Calculated properties

## Cu2ZnGeTe2S2 [C2]
r2SCAN+SOC results
remark: The undoped crystal's own electrons and holes change the coefficient by 10 μV/K or more up to 10¹⁹ per cm³ at 600 K and up to 10²⁰ at 900 K, and the second set's often at heavier doping and lower temperature too. Those values, of which some even have their sign reversed, hang on the gap, and on giving electrons and holes the same relaxation time. r2SCAN usually makes a gap too narrow. HSE06 gives these bands a gap of 0.93 eV
undoped conductivity-to-relaxation-time ratio in the third most conductive principal direction at room temperature: 0.0020 ×10¹⁸ per Ω m s
undoped conductivity-to-relaxation-time ratio in the third most conductive principal direction at 600 K: 0.17 ×10¹⁸ per Ω m s
undoped conductivity-to-relaxation-time ratio in the third most conductive principal direction at 900 K: 0.96 ×10¹⁸ per Ω m s